DFT results

Calculations on Ru$_3$V (No. 194) with DFT (r2SCAN) yield a K$_0$ of 293 GPa.
With DFT (r2SCAN), we obtain for ordered Hf$_{0.5}$Zr$_{0.25}$Ti$_{0.25}$N (No. 10) a V$_{zz}$(Zr) of 0.54 ×10²¹ V/m², an asymmetry parameter of the electric field gradient at Zr of 0.28, a magnitude of the Zr quadrupole coupling constant of 2.31 MHz, a highest nuclear quadrupole resonance frequency of zirconium of 0.682 MHz, a V$_{zz}$(Ti) of -0.32 ×10²¹ V/m² and an asymmetry parameter of the electric field gradient at Ti of 0.55.